Calculated properties

At the r²SCAN+D4 level, V2O2(OH)3 in Cm shows a total magnetic moment per formula unit of 0.00 μB.
According to PBE, CsLi4Cl5 in Cmcm has a net moment per formula unit of 0.00 μB.
According to rev-vdW-DF2, the tantalum sulfide TaS2 in P-6m2 has a net magnetic moment of 0.00 μB/formula unit.
According to r2SCAN, the manganese technetium nitride MnTcN in P6_3mc has a M_tot of 0.00 μB per formula unit.
At the r2SCAN level, ScPd3B in Pm-3m shows a total magnetic moment of 0.00 μB per formula unit.
According to r2SCAN, the lanthanum manganese iridium arsenide La2MnIr4As3 in P-4m2 has a total spin moment per formula unit of 0.00 μB.
At the r2SCAN level, KAmNb4O12 in Amm2 shows a magnetic moment of 6.00 μB per formula unit.
At the LDA level, the tantalum nitride Ta4N5 in I4/m shows a net magnetic moment of 0.00 μB per formula unit.
According to r2SCAN, the yttrium aluminum telluride YAlTe3 in Pnma has a magnetic moment of 0.00 μB/formula unit.
According to r2SCAN, Cs4(OCN)Cl3 in I4mm has a total magnetic moment per formula unit of 0.00 μB.
At the PBEsol level, the potassium samarium selenide KSmSe2 in R-3m (remark: other calculations of this phase find no net moment) shows a total magnetic moment of 5.0 μB per formula unit.
According to HSE06, TlAuS2 in P4/mbm has a M_tot of 0.00 μB per formula unit.